Calculated properties

compound	symmetry	theory	electronic density of states near the Fermi level (within about 0.4 eV) [states/eV per atom]
AuYLaSi3	Fmmm, #69	r²SCAN+SOC	0.327